Compound & Symmetry & Theory & ΔH_f [eV atom⁻¹] & experimental value \\
\hline
Zr2AgGa3 & #166 & PET-OMat-S (machine-learned potential) & -0.4 & - \\
MgIrZn & #74 & PET-OMat-S (machine-learned potential) & -0.4 & - \\
Li4Fe3Cr3Sn2O16 & #1 & r²SCAN+U & -2.0 & - \\
cubic perovskite barium zirconate & - & r²SCAN+rVV10 & -3.7 & formation enthalpy = -1769 kJ/mol (cubic, 298 K) \\